Compound	Space group	Functional	D(EF) [per eV per atom]
Mg2Ni2PtZn5	P4/mbm, #127	DFT-r2SCAN	0.29